DFT results

r2SCAN+U shifted to the HSE06 gap predicts that MgCrO3 (space group P-1, no. 2) has a calculated absorption onset energy minus bandgap of 0.14 eV, a direct absorption onset at α = 10 μm⁻¹ of 2.77 eV, an α_direct at λ = 589 nm of 0.00 per μm and a η_max of an ideal 0.5 μm thick solar cell (direct transitions only) of 13.2 %. r2SCAN+U shifted to the HSE06 gap predicts that ZnMnO2 (space group I-42d, no. 122) has a calculated absorption onset energy minus bandgap of 0.04 eV, a direct absorption onset at α = 10 μm⁻¹ of 4.51 eV, an α_direct at λ = 589 nm of 0.00 per μm and a η_max of an ideal 0.5 μm thick solar cell (direct transitions only) of 18.3 %.